Calculated properties

As1 Ga2 In2 Sb3 (space group P4mm)
functional: GGA-PBEsol
conventional cell volume (8 atoms): 196.1 Å³

LiAlSi (space group F-43m)
functional: r²SCAN
conventional cell volume (12 atoms): 208.1 Å³

Cl2 I2 K2 Mg1 (space group I4/mmm)
functional: HSE
unit-cell volume (14 atoms): 456.8 Å³

Sr2ScPt4Ga3 (space group P-4m2)
functional: LDA
unit cell volume: 192.3 Å³
number of formula units Z: 1
volume per atom: 19.23 Å³

TiNi2Al (space group Fm-3m)
functional: GGA-PBEsol
volume of the unit cell (Z = 4): 197.8 Å³
volume per atom: 12.36 Å³

Ta2FeZn intermetallic (space group P4/mmm)
functional: LDA
cell volume: 56.79 Å³
number of atoms in the cell: 4
volume per atom: 14.20 Å³

ZrNi5 intermetallic (space group F-43m)
functional: EAM (force field)
unit cell volume: 291.6 Å³
number of formula units Z: 4
volume per atom: 12.15 Å³

S4 Te2 V1 Zr2 (space group Cm)
functional: rev-vdW-DF2
volume of the unit cell (Z = 2): 437.9 Å³
volume per atom: 24.33 Å³

cesium iron iodide Cs3FeI5 (space group Pma2)
functional: r2SCAN+U+rVV10
cell volume V (36 atoms): 1588 Å³
volume per atom: 44.10 Å³

Br2 Ca1 Cl1 Pb2 Sb1 (space group P4/mmm)
functional: rev-vdW-DF2
unit-cell volume: 245.5 Å³
number of formula units Z: 1
volume per atom: 35.08 Å³

yttrium zirconium oxide Y2Zr3O9 (space group P-1)
functional: r²SCAN
cell volume V: 347.5 Å³
number of formula units Z: 2
volume per atom: 12.41 Å³

Hg3 Mg1 Se4 Te2 Zn2 (space group Cm)
functional: r²SCAN
unit-cell volume: 683.1 Å³
number of atoms in the cell: 24